Simulation summary

compound	symmetry	system	functional	remark	result
orthorhombic Pt5In2	Cccm, #66	(010) surface plane, 12.2 Å thick	r²SCAN+SOC	doubtful: it includes the strain energy of another functional's geometry	surface energy γ 1.8 J m⁻²
ScGaAl2N4	C2/m	-	SevenNet-0 (machine-learned potential)	-	formation enthalpy -1.1 eV/atom